DFT results

| Crystal | Space group | Method | Result |
|---|---|---|---|
| CeCd3As3 | Cmcm | r2SCAN+rVV10 | electron DOS effective mass 4.5 m_0; conduction band effective density of states Nc at room temperature 2.4e+20 per cm³; separation between the lowest conduction band and the next one of the same spin 0.00 eV; m*_DOS,h 20 m_0; effective density of states in the valence band at room temperature 2.2e+21 per cm³; energy separation to the next valence band of the same spin 0.00 eV |
| C14 Laves phase LuRu2 | - | r²SCAN | plasma frequency ωp 3.88 eV; RMS Fermi velocity 3.12 ×10⁵ m/s; bulk resistivity × electron mean free path 11.2 ×10⁻¹⁶ Ω m²; minimum plasma energy ħω_p 3.50 eV; max. plasma freq. 4.55 eV; ρλ product along the best axis 7.64 ×10⁻¹⁶ Ω m² |